First-principles data

KHfO2F [P4/mmm]
functional: HSE06 hybrid DFT
magnetic moment: 0.00 μB/formula unit

CuFeBr4 [Cmmm, no. 65]
functional: DFT (PBE)
remark: another spin order may be lower
magnetic moment per formula unit: 4.24 μB